Calculated properties

Ca3PdAu8 (space group R3m) by r2SCAN -> Re(ε) at 633 nm -7.0, imaginary part of the dielectric constant at a wavelength of 633 nm 9.9
Rb2Ag2PuS4 (space group C2/m) by r²SCAN+rVV10 shifted to the HSE06 gap -> n (λ = 589 nm, E at 6° to a) 1.99, refractive index n_b at 589 nm 2.16, refractive index (589 nm, nearly ⊥ ab plane) 2.41
Y3Ru (100) (space group Pnma), top layer 2 Y, then Ru by r2SCAN -> surface formation energy 1.2 J m-2
Mg2ZnN2 (001) (space group I4/mmm), top layer Mg, then N by r2SCAN -> half the trace of the surface stress tensor (tensile positive) 3.0 N/m